Calculated properties

According to HSE06, TiAlC2 (space group P-6m2) has a unit cell volume (4 atoms) of 46.65 Å³.

According to HSE06, rhombohedral VSrO2 (space group R-3m, no. 166) (remark: not the ground state) has a unit cell volume (hexagonal axes) of 155.7 Å³, a number of formula units Z of 3 and a volume per atom of 12.97 Å³.

According to PBEsol, monoclinic ScSrBaSbO6 (space group Cm, no. 8) has a conventional cell volume (Z = 2) of 267.0 Å³.

According to r2SCAN, monoclinic Fe2Cu2Ba4O9 (space group C2, no. 5) has a unit cell volume of 551.8 Å³ and a number of formula units Z of 2.

At the PBEsol level, cubic PtAg3 (space group Pm-3m, no. 221) shows a cell volume (Z = 1) of 64.41 Å³.

At the r2SCAN level, tetragonal Sn2BaP2 (space group P4_2mc, no. 105) shows a unit cell volume of 605.6 Å³ and a number of formula units Z of 4.

According to PBEsol, Sc2TiMnSi2 (space group P-4m2) has a unit cell volume (6 atoms) of 97.35 Å³.

According to PET-OMATPES (a learned potential that was trained on r²SCAN), at its own relaxed structure and not DFT's, monoclinic tungsten tetrachloride (space group C2/m, no. 12) has a conventional cell volume of 488.4 Å³ and a number of atoms in the cell of 20.

At the r²SCAN+rVV10 level, orthorhombic barium selenide (space group Cmcm, no. 63) shows a conventional cell volume of 511.8 Å³ and a number of atoms in the cell of 16.

According to r2SCAN, hexagonal NbPtSe2 (space group P6_3/mmc, no. 194) has a unit cell volume (8 atoms) of 159.4 Å³ and a volume per atom of 19.92 Å³.

According to r²SCAN+rVV10, monoclinic InSc2Cl4F3 (space group P2/m, no. 10) has a unit cell volume (Z = 1) of 230.5 Å³.

At the r2SCAN level, trigonal Cd2SeTe (space group P3m1, no. 156) shows a volume of the conventional unit cell (4 atoms) of 128.0 Å³.

At the PBE level, monoclinic AlIn4PAs4 (space group Cm, no. 8) shows a unit cell volume of 555.3 Å³, a number of formula units Z of 2 and a volume per atom of 27.77 Å³.

At the r²SCAN+rVV10 level, C1b SnPtMn shows a cell volume V (Z = 4) of 236.0 Å³.

According to SevenNet-0 (machine-learned potential), LaCuSbO (space group P4/nmm) has a conventional cell volume of 169.9 Å³, a number of formula units Z of 2 and a volume per atom of 21.24 Å³.

At the PBEsol level, Nb6Cr (space group C2/m) shows a volume of the unit cell of 232.8 Å³ and a number of atoms in the cell of 14.

At the SG4 level, tetragonal Pd4MnTi3 (space group P4/mmm, no. 123) shows a cell volume (8 atoms) of 115.3 Å³ and a volume per atom of 14.42 Å³.

According to PBEsol, hcp scandium (space group P6_3/mmc, no. 194) has a conventional cell volume (2 atoms) of 47.27 Å³.

At the r²SCAN+U level, orthorhombic FrVO5P (space group P2_12_12_1, no. 19) shows a unit-cell volume (Z = 4) of 574.4 Å³ and a volume per atom of 17.95 Å³.

According to r2SCAN, LuPt8 (space group I4/mmm) has a unit cell volume of 286.0 Å³ and a number of atoms in the cell of 18.

At the r2SCAN level, tetragonal ZnFe2 (space group I4/mmm, no. 139) shows a cell volume V (6 atoms) of 74.16 Å³.

At the r2SCAN level, tetragonal Mn2TmGe2 (space group I4/mmm, no. 139) (remark: doubtful) shows a unit-cell volume of 184.8 Å³ and a number of atoms in the cell of 10.

According to r²SCAN+SOC, orthorhombic WTa2Si6 (space group C222, no. 21) has a conventional cell volume (Z = 2) of 252.5 Å³ and a volume per atom of 14.03 Å³.

According to PBE, K (space group Im-3m) has a volume of the unit cell of 144.2 Å³ and a number of atoms in the cell of 2.